trigonal Pb₃Si [P3m1, trigonal] by PBEsol → volume of the conventional unit cell (4 atoms) 139.4 Å³
trigonal YMnO₅B [P3c1, trigonal] by r2SCAN+U → volume of the conventional unit cell (Z = 6) 522.7 Å³